First-principles data

Task: estimate the r²SCAN+rVV10 result for (Al2O3)0.681(SiO2)0.319 glass (remark: a learned potential made the glass).
Answer: Cahill-Watson-Pohl minimum thermal conductivity at T = 300 K 1.4 W m-1 K-1, κ_min (Cahill-Pohl, high-T limit) 1.8 W m-1 K-1, longitudinal sound velocity 7.59 km s⁻¹ and transverse sound velocity vt 4.23 km s⁻¹

Task: estimate the r²SCAN+rVV10 result for Ge28Sb19Te26Se27 glass (remark: a learned potential made the glass; its conductivities tend to be high).
Answer: Cahill-Watson-Pohl minimum thermal conductivity at T = 300 K 0.28 W m-1 K-1, κ_min (Cahill-Pohl, high-T limit) 0.29 W m-1 K-1, longitudinal sound velocity 2.41 km s⁻¹ and transverse sound velocity vt 1.31 km s⁻¹

Q: What does r²SCAN+rVV10 give for (ZnO)0.788(In2O3)0.212 glass (remark: a learned potential made the glass)?
A: The Cahill-Watson-Pohl minimum thermal conductivity at T = 300 K is 0.90 W m-1 K-1, the κ_min (Cahill-Pohl, high-T limit) is 1.0 W m-1 K-1, the longitudinal sound velocity is 4.90 km s⁻¹ and the transverse sound velocity vt is 2.41 km s⁻¹.

Task: estimate the r²SCAN+rVV10 result for Si64B18C5H13 glass (at.%, density 2.414 g/cm³) (remark: a learned potential made the glass).
Answer: Cahill-Watson-Pohl minimum thermal conductivity at T = 300 K 1.3 W m-1 K-1, κ_min (Cahill-Pohl, high-T limit) 1.6 W m-1 K-1, longitudinal sound velocity 8.14 km s⁻¹ and transverse sound velocity vt 4.51 km s⁻¹